Computed values

Compound; Theory; Remark; Valence-band offset (film minus the substrate) [eV]; Conduction-band offset (film minus the substrate) [eV]
GaSb (100)/SrS₂ (001) heterojunction; r²SCAN+rVV10 with HSE06 band edges; -; 0.62; -1.14
I-42d SiO2(101) on P63mc BeO(11-20); r²SCAN+rVV10 with HSE06 band edges; -; 0.196; -1.57
Ba₅Sb₄ (001)/BaHBr (001) heterojunction; r²SCAN+rVV10 with HSE06 band edges; -; 3.47; 0.101
P-1 HfZrO4(110) [baddeleyite (110)] on P-1 CaGe2O5(10-1); r²SCAN+rVV10 with HSE06 band edges; -; -0.548; 0.150
AlGaN₂ (010) [wurtzite (10-10)]/SiO₂ (001) [I-42d] heterojunction; r²SCAN+rVV10 with HSE06 band edges; -; 2.37; -1.07
hexagonal BN (0001)/monoclinic HfO₂ (10-1) heterojunction; r²SCAN+rVV10 with HSE06 band edges; -; 1.19; 1.04
I-42d ZnSnP2(110) on P-4m2 AlInP2(112) [zincblende (110)], fit 2; r²SCAN+rVV10 with dielectric-dependent hybrid r²SCAN band edges; not checked against measurements; 0.39; -0.20
Ag₂SeO₄ (011)/Ge₃N₄ (10-10) heterojunction; r²SCAN+rVV10 with HSE06 band edges; -; -0.649; -2.44